First-principles data

r2SCAN gives CaCu3Si2Ge2O12 (space group C2/m) a unit cell volume of 354.8 Å³, a number of formula units Z of 2 and a volume per atom of 8.871 Å³.
MACE-MPA-0 (machine-learned potential) gives Cr<sub>2</sub>InC (space group No. 160) a unit cell volume (hexagonal axes) of 153.0 Å³, a number of formula units Z of 3 and a volume per atom of 12.75 Å³.
r2SCAN+rVV10 gives IrSbS (space group No. 29) a unit cell volume (12 atoms) of 221.9 Å³.
r2SCAN+rVV10 predicts that Sc<sub>2</sub>MnAlBi (space group No. 194) has a unit cell volume of 217.8 Å³, a number of formula units Z of 2 and a volume per atom of 21.78 Å³.
HSE06 predicts that copper gallium diselenide (space group No. 21) has a unit cell volume of 531.4 Å³ and a number of formula units Z of 6.
r2SCAN gives Ta<sub>2</sub>OsAu (space group No. 129) a unit cell volume (8 atoms) of 135.3 Å³ and a volume per atom of 16.91 Å³.
OFR2 gives Nb2Fe (space group I4/mcm) a unit cell volume of 183.4 Å³ and a number of atoms in the cell of 12.
PET-MAD-S 1.6 (machine-learned potential) predicts that TaNiP (space group No. 62) has a unit cell volume (Z = 4) of 152.8 Å³.
PBEsol predicts that BeMg<sub>4</sub>S<sub>5</sub> (space group No. 160) has a unit cell volume (hexagonal axes) of 624.3 Å³ and a number of formula units Z of 3.
r2SCAN predicts that Pd<sub>3</sub>Cu<sub>2</sub> (space group No. 139) has a unit cell volume (Z = 2) of 136.0 Å³ and a volume per atom of 13.60 Å³.
r2SCAN+U gives KNaUBr<sub>6</sub> (space group No. 163) a unit cell volume (Z = 2) of 674.3 Å³.
PBEsol predicts that ErPSe<sub>4</sub> (space group No. 141) has a unit cell volume of 642.4 Å³, a number of formula units Z of 4 and a volume per atom of 26.77 Å³.
GAM predicts that Lu<sub>2</sub>SbTe (space group No. 12) has a unit cell volume (8 atoms) of 235.6 Å³.
PBEsol gives ZnCdTe<sub>2</sub> (space group No. 115) a unit cell volume of 122.8 Å³ and a number of atoms in the cell of 4.
r2SCAN+U gives manganese orthotellurate (space group No. 148) a unit cell volume (hexagonal axes) of 732.6 Å³, a number of atoms in the cell of 60 and a volume per atom of 12.21 Å³.
LDA gives La3Mg (space group Pm-3m) a unit cell volume of 127.6 Å³ and a number of formula units Z of 1.
PET-MAD-S 1.6 (machine-learned potential) gives Sn<sub>2</sub>Cd<sub>3</sub>Se<sub>3</sub>Te<sub>2</sub> (space group No. 166) a unit cell volume (hexagonal axes, Z = 3) of 803.1 Å³.
r2SCAN predicts that ZrNiSb (space group F-43m) has a unit cell volume (Z = 4) of 228.5 Å³ and a volume per atom of 19.04 Å³.
r2SCAN predicts that AuMoN (space group No. 162) has a unit cell volume of 935.3 Å³ and a number of atoms in the cell of 72.
BLYP predicts that NaLiTa<sub>2</sub>O<sub>6</sub> (space group No. 155) has a unit cell volume (hexagonal axes) of 356.5 Å³ and a number of formula units Z of 3.
r2SCAN gives SrMg4GeSb2 (space group R-3m) a unit cell volume (hexagonal axes, 24 atoms) of 648.2 Å³.
r2SCAN gives CsAlC<sub>2</sub>O<sub>6</sub> (space group No. 2) a unit cell volume (10 atoms) of 131.3 Å³ and a volume per atom of 13.13 Å³.
PET-OMat-S (machine-learned potential) predicts that MgCdHgSe<sub>3</sub> (space group No. 156) has a unit cell volume of 175.0 Å³ and a number of formula units Z of 1.
r2SCAN predicts that Y<sub>2</sub>CoAl<sub>4</sub>Si<sub>2</sub> (space group No. 139) has a unit cell volume of 322.0 Å³ and a number of formula units Z of 2.